* ZrSi (space group I41/amd): r²SCAN magnetic moment per formula unit 0.00 μB
* CuSeS (space group Pmn21): r2SCAN+rVV10 net moment per formula unit 0.00 μB
* NdO2H2Br (space group P21/m): r²SCAN (remark: 4f moments left out) total spin moment per formula unit 0.00 μB
* FeCuCa2O3Se (space group P4/nmm): GGA-PBEsol (remark: other calculations of this phase find no net moment) magnetic moment 4.19 μB per formula unit